r2SCAN+rVV10 run on ordered CsBa0.5Ca0.5Sb (space group P-4m2) finished: mass density = 4.02 g/cm^3, E_compound − E_competing phases = 63 meV/atom, E_coh per atom = 2.89 eV/atom
HSE06@PBE run on B1 RbCl (001) surface, 9.8 Å film finished: theoretical energy band gap = 6.0 eV [experimental value: bulk RbCl (Fm-3m): band gap = 8.3 eV]
PET-MAD-S 1.6 (machine-learned potential) run on wurtzite ZnO (space group P63mc), -0.8% biaxial strain in the (0001) plane finished: strain energy = 1.061 meV/atom, average in-plane stress (σxx + σyy)/2 (tensile > 0) = -1.812 GPa
r²SCAN run on Ir2 Mg5 Pt1 (space group P4/nmm) finished: net magnetization = 0.0 μB/atom